Computed values

According to r2SCAN+U and HSE06, orthorhombic CaO9P2V2 (space group No. 62) has a highest infrared-active longitudinal optical mode frequency of 1261 cm-1.

According to r2SCAN and HSE06, trigonal Gd2O2Se (space group No. 164) has a highest infrared-active longitudinal optical mode frequency of 551 cm-1.